Simulation summary

Q: What does r2SCAN give for Pb4Eu3BiO14 in R-3m, No. 166?
A: The EFG tensor eigenvalue Vzz for Bi is -17.3 ×10²¹ V/m², the asymmetry parameter η of the Bi EFG tensor is 0.00, the magnitude of CQ(Bi) is 176 MHz and the max. NQR freq. (Bi) is 29.4 MHz.

Task: estimate the r2SCAN result for Zr2Ru5SnSi2 in P4/mbm, No. 127.
Answer: EFG tensor eigenvalue Vzz for Zr 4.82 ×10²¹ V/m², asymmetry parameter η of the Zr EFG tensor 0.91, magnitude of CQ(Zr) 20.5 MHz, max. NQR freq. (Zr) 5.51 MHz, EFG tensor eigenvalue Vzz for Sn 10.2 ×10²¹ V/m² and asymmetry parameter η of the Sn EFG tensor 0.00

Q: What does r2SCAN give for Ca2MgIr2Al in Ibam, No. 72?
A: The EFG tensor eigenvalue Vzz for Ca is 0.78 ×10²¹ V/m², the asymmetry parameter η of the Ca EFG tensor is 0.25, the magnitude of CQ(Ca) is 0.767 MHz, the max. NQR freq. (Ca) is 0.163 MHz, the EFG tensor eigenvalue Vzz for Mg is -0.29 ×10²¹ V/m² and the asymmetry parameter η of the Mg EFG tensor is 0.81.

Q: What does r2SCAN+rVV10 give for Tl3ScPu2Te6 in C2/m?
A: The EFG tensor eigenvalue Vzz for Sc is 0.57 ×10²¹ V/m², the asymmetry parameter η of the Sc EFG tensor is 0.57, the magnitude of CQ(Sc) is 3.05 MHz and the max. NQR freq. (Sc) is 0.631 MHz.

Q: What does r2SCAN give for Ra3Tc2O8 in R-3m, No. 166?
A: The EFG tensor eigenvalue Vzz for Tc is 0.87 ×10²¹ V/m², the asymmetry parameter η of the Tc EFG tensor is 0.11, the magnitude of CQ(Tc) is 2.70 MHz and the max. NQR freq. (Tc) is 0.450 MHz.

Task: estimate the r2SCAN+rVV10 result for Ba3MnPuS6 in R-3c, No. 167.
Answer: EFG tensor eigenvalue Vzz for Ba 5.32 ×10²¹ V/m², asymmetry parameter η of the Ba EFG tensor 0.32, magnitude of CQ(Ba) 30.4 MHz, max. NQR freq. (Ba) 15.4 MHz, EFG tensor eigenvalue Vzz for Mn -0.72 ×10²¹ V/m² and asymmetry parameter η of the Mn EFG tensor 0.00

Q: What does r2SCAN give for SrAu6Sn2 in P4/mmm, No. 123?
A: The EFG tensor eigenvalue Vzz for Sr is -1.37 ×10²¹ V/m², the asymmetry parameter η of the Sr EFG tensor is 0.00, the magnitude of CQ(Sr) is 10.1 MHz, the max. NQR freq. (Sr) is 1.68 MHz, the EFG tensor eigenvalue Vzz for Sn is 6.77 ×10²¹ V/m² and the asymmetry parameter η of the Sn EFG tensor is 0.00.

Task: estimate the r2SCAN+rVV10 result for Ac2HgO2 in I4/mmm, No. 139.
Answer: EFG tensor eigenvalue Vzz for Ac 8.48 ×10²¹ V/m², asymmetry parameter η of the Ac EFG tensor 0.00, EFG tensor eigenvalue Vzz for O 0.59 ×10²¹ V/m², asymmetry parameter η of the O EFG tensor 0.00, magnitude of CQ(O) 0.364 MHz and max. NQR freq. (O) 0.109 MHz

Task: estimate the r2SCAN+rVV10 result for YZnInTe3 in Cmcm, No. 63.
Answer: EFG tensor eigenvalue Vzz for In -2.21 ×10²¹ V/m², asymmetry parameter η of the In EFG tensor 0.00, magnitude of CQ(In) 41.3 MHz and max. NQR freq. (In) 6.89 MHz

Task: estimate the r2SCAN+rVV10 result for ordered Ba0.5Sr0.5SbAs in Pm, No. 6.
Answer: EFG tensor eigenvalue Vzz for Ba 1.54 ×10²¹ V/m², asymmetry parameter η of the Ba EFG tensor 0.80, magnitude of CQ(Ba) 8.81 MHz, max. NQR freq. (Ba) 4.85 MHz, EFG tensor eigenvalue Vzz for Sr -0.62 ×10²¹ V/m² and asymmetry parameter η of the Sr EFG tensor 0.97

Task: estimate the r2SCAN+U result for CsCaNpCl6 in P-31c.
Answer: EFG tensor eigenvalue Vzz for Cs -2.21 ×10²¹ V/m², asymmetry parameter η of the Cs EFG tensor 0.00, magnitude of CQ(Cs) 0.184 MHz, max. NQR freq. (Cs) 0.039 MHz, EFG tensor eigenvalue Vzz for Ca 0.27 ×10²¹ V/m² and asymmetry parameter η of the Ca EFG tensor 0.00

Task: estimate the r2SCAN+U result for SrLaMnFeO6 in Pmma, No. 51.
Answer: EFG tensor eigenvalue Vzz for Mn 3.23 ×10²¹ V/m², asymmetry parameter η of the Mn EFG tensor 0.07, magnitude of CQ(Mn) 25.8 MHz, max. NQR freq. (Mn) 7.72 MHz, EFG tensor eigenvalue Vzz for Fe -4.10 ×10²¹ V/m² and asymmetry parameter η of the Fe EFG tensor 0.07

Task: estimate the r2SCAN result for Ca11Cu4In9 in Cmmm, No. 65.
Answer: EFG tensor eigenvalue Vzz for Cu 6.41 ×10²¹ V/m², asymmetry parameter η of the Cu EFG tensor 0.67, magnitude of CQ(Cu) 34.1 MHz and max. NQR freq. (Cu) 18.3 MHz

Q: What does r2SCAN+rVV10 give for NaHIBr in Cm, No. 8?
A: The EFG tensor eigenvalue Vzz for Br is 30.0 ×10²¹ V/m², the asymmetry parameter η of the Br EFG tensor is 0.08, the magnitude of CQ(Br) is 224 MHz and the max. NQR freq. (Br) is 112 MHz.

Task: estimate the r2SCAN result for NiIrVS4 in Imma, No. 74.
Answer: EFG tensor eigenvalue Vzz for Ni 4.23 ×10²¹ V/m², asymmetry parameter η of the Ni EFG tensor 0.37, magnitude of CQ(Ni) 16.6 MHz, max. NQR freq. (Ni) 8.48 MHz, EFG tensor eigenvalue Vzz for V -2.99 ×10²¹ V/m² and asymmetry parameter η of the V EFG tensor 1

Q: What does r2SCAN+rVV10 give for LaY3Sb4 in Cmmm, No. 65?
A: The EFG tensor eigenvalue Vzz for La is -0.52 ×10²¹ V/m², the asymmetry parameter η of the La EFG tensor is 0.21, the magnitude of CQ(La) is 2.57 MHz and the max. NQR freq. (La) is 0.547 MHz.